[r²SCAN] C40 NbSi2, V in dilute solid solution (remark: it replaces Nb): solution energy at the solubility limit = 0.29 eV, ΔV on adding the solute = -5.5 Å³ per solute atom
[r²SCAN] Li4 Pd1 Rh1 Tl2 (P-4m2): bandwidth of hyperbolic dispersion = 0.00 eV, mean interband ε″ (800–2500 nm) = 33
[r²SCAN with HSE06 band edges] MgO2 (Pa-3), Cl on O's site, in equilibrium with the phases into which the crystal would decompose: energy of defect formation with the Fermi level at the gap centre = 3.62 eV
[r²SCAN] Ga2 N1 Ti2 (P-3m1): average volume per atom = 14.0 Å³ per atom
[HSE] SrNi2F6 (P-31m): calculated smallest direct band-gap energy Eg,dir = 6.34 eV
[r²SCAN+rVV10] 1T-VS2: E_f = -1.04 eV/atom
[r²SCAN+rVV10] Cr3C2 (001) [Pnma]/AlInN2 (100) [Pmc2_1] [wurtzite (11-20)] junction: d_min (film–substrate) = 1.91 angstrom, dipole potential step across the interface = 1.17 eV
[r²SCAN+rVV10] La1 Pd2 Sb2 Sr1 (P6_3/mmc): unscreened intraband plasma energy = 3.39 eV, lowest principal unscreened plasma frequency = 0.62 eV, lowest plasmon energy = 11.89 eV, percentage of solar radiation absorbed by an opaque slab = 55 %, daylight transmittance of a 10 nm film = 36 %, bandwidth of hyperbolic dispersion = 0.25 eV
[GGA-PBEsol] Ge5 La1 (Immm), +2.25% biaxial strain parallel to (100) (remark: without LO-TO splitting): highest-frequency Γ mode without LO–TO splitting = 204 1/cm
[r²SCAN+rVV10] B2 CaCd: ħω_p,a = 6.63 eV, ωp,b = 6.63 eV, plasma frequency along the c axis = 6.63 eV, ħω_p (largest principal component) = 6.63 eV
[WC] Pb3 S3 Se1 Sn1 (Cm) (remark: doubtful: it includes the strain energy of another functional's geometry): enthalpy of mixing ΔH_mix from the C2/m end members Pb3SnS4 and Pb3SnSe4 = 6.117 meV per atom
[r²SCAN+rVV10] Cd2 Hg1 S1 Se2 (Cmc2_1): a-axis lattice thermal conductivity at 300 K (r2SCAN, phonon BTE) = 0.93 W/(m K), phonon thermal conductivity along b at 300 K from r²SCAN Boltzmann transport calculations = 0.83 W/(m K), phonon thermal conductivity along the c axis at 300 K from r2SCAN Boltzmann transport calculations = 1.07 W/(m K), phonon mean free path at which the normalized cumulative κL reaches 0.5 (BTE with r2SCAN, T = 300 K) = 16.8 nm, lattice contribution to the thermal conductivity at 300 K (directional average, single isotope per element, r2SCAN + BTE) = 0.95 W/(m K), r2SCAN BTE 4ph share of heat-carrying phonon scattering at T = 300 K = 37.0 %
[r²SCAN+D3(BJ)] Ca2 O8 Sn3 (C2/m), uniaxial ε_[010] = +2%, ε⊥ = 0: calculated minimum direct band gap = 3.360 eV
[PET-OMat-S (machine-learned potential)] Cr1 Ta11 (Cmmm), -0.8% biaxial strain parallel to (100): elastic strain energy = 1.311 meV per atom, average in-plane stress (σxx + σyy)/2 (tensile > 0) = -1.456 GPa
[r²SCAN] Ge4 La2 Zr3 (P2_1/c): magnetic moment on the lanthanum atom = 0.05 μ_B
[r²SCAN+rVV10] Fm-3m LaS(100) on P63mc MoN(10-10): work per unit area to separate the interface into two free surfaces = 2.24 J m-2, d_min (film–substrate) = 2.55 angstrom, ΔΦ (LaS relative to MoN) = -2.40 eV
[rVV10] Pb1 Se1 (I4/mmm), 2 GPa: frequency of the lowest Γ-point optical mode (negative values denote imaginary frequencies) = 32.40 1/cm
[r²SCAN] At1 Eu1 F5 Pb2 (P4/nmm): volume magnetization μ0M = 0.46 T
[r²SCAN] C2 Nb3 (P-3m1): E_f = -0.61 eV/atom
[r²SCAN] Cu4 Y1 Zn8 (I4/mmm): absorption cross section per unit volume of a small sphere in water from 400 to 700 nm = 19 μm²/μm³, absorption cross section per unit volume of a small sphere in water from 700 to 1350 nm = 3.3 μm²/μm³
[r²SCAN] Cu2 Ru1 Sc2 (I4/mmm): principal EFG component Vzz at the Sc site = 0.53 ×10²¹ V/m², η of the EFG at Sc = 0.00, magnitude of the Sc quadrupole coupling constant = 2.80 MHz, max. NQR freq. (Sc) = 0.601 MHz, principal EFG component Vzz at the Ru site = 3.58 ×10²¹ V/m², η of the EFG at Ru = 0.00
[r²SCAN] Sr2Au7Ga12 (P-3): E_f = -0.37 eV/atom
[r²SCAN] B1 Mn6 Si2 (P-62m): stiffness matrix element C11 = 266 GPa, stiffness matrix element C12 = 47.2 GPa, stiffness matrix element C13 = 94.2 GPa, stiffness matrix element C33 = 199 GPa, stiffness matrix element C44 = 136 GPa
[r²SCAN] Ag1 Sr1 Zn1 (Imm2): DOS at EF = 0.54 per eV per atom
[r²SCAN] MnPdPtO6 (P-31m) (remark: not the ground state; doubtful: it includes the strain energy of another functional's geometry): relative energy E_rel (reference: P312 ordering) = 8.165 meV per atom
[r²SCAN] Co1 Ru2 Ta1 (P4/mmm): per-atom electron population of the occupied Ta(5d) states = 3.9, centre of gravity of the occupied Ta 5d states with respect to the Fermi energy = -3.06 eV, per-atom electron population of the occupied Co(3d) states = 7.7, centre of gravity of the occupied Co 3d states with respect to the Fermi energy = -2.20 eV, per-atom electron population of the occupied Ru(4d) states = 7.3, centre of gravity of the occupied Ru 4d states with respect to the Fermi energy = -2.79 eV
[r²SCAN+rVV10] BaThI6 (Cc): magnitude of the Th quadrupole coupling constant = 588 MHz, max. NQR freq. (Th) = 161 MHz
[HSE] C24H14O4 (P-1): calculated Eg = 3.47 eV
[PBEsol+DMFT] Rb2PdPtO4 (Amm2), -1.2% biaxial strain in the (100) plane: largest long-lived d-shell local moment in the paramagnetic state = 0.075 μ_B, largest instantaneous d-shell magnetic moment = 0.909 μ_B, effective mass enhancement = 1.008
[r²SCAN+rVV10] Pt1 Te2 (P6_3mc) (remark: metallic, and in good metals electrons carry most of the heat): B/G = 2.04, vl = 2.85 km s⁻¹, vt = 1.55 km s⁻¹, mean acoustic wave velocity = 1.73 km s⁻¹, θ_Debye = 173 K, minimum lattice thermal conductivity = 0.37 W/(m K)
[r²SCAN+U] Co1 Mg1 Mn3 O8 (R-3m): density-of-states mass of conduction electrons = 2.8 m0, 300 K effective density of conduction-band states NC = 1.2e+20 cm^-3, E(next same-spin CB) − E(lowest CB) = 0.05 eV, separation between Ec↑ and Ec↓ = 0.48 eV, hole mass = 3.9 m0, hole DOS mass mdh = 7.4 m0
[r²SCAN] Cs3 H5 Pt1 (P4/mbm): average volume per atom = 23.0 Å³ per atom